DFT results

demicheleite-(Br) (bismuth thiobromide) (Pnma) / HSEsol / cell volume V (Z = 4): 325.8 Å³ / volume per atom: 27.15 Å³
orthorhombic In2B2PAsSb2 (Amm2) / r2SCAN meta-GGA / cell volume V (16 atoms): 359.3 Å³
NbTe5 (P21/m) / r2SCAN+D4 / cell volume V: 784.3 Å³ / number of atoms in the cell: 24 / volume per atom: 32.68 Å³
orthorhombic ReThB4 (Cmmm) / r2SCAN meta-GGA / cell volume V (24 atoms): 267.6 Å³
fluorite terbium(IV) oxide (Fm-3m) / PET-OMat-S (machine-learned potential) / cell volume V: 163.7 Å³ / number of atoms in the cell: 12
cubic Li6PO5Br (F-43m) / DFT-LDA / cell volume V: 537.1 Å³ / number of formula units Z: 4
tetragonal Pa2BaCs2O7 (I4/mmm) / r2SCAN meta-GGA / cell volume V (24 atoms): 471.4 Å³
trigonal ZnCdS2 (P3m1) / PBE+D3(BJ) / cell volume V (4 atoms): 89.84 Å³